Within optB88-vdW, hexagonal Li<sub>6</sub>CuAl intermetallic in P-6m2 is found to have a unit cell volume of 131.6 Å³ and a number of formula units Z of 1.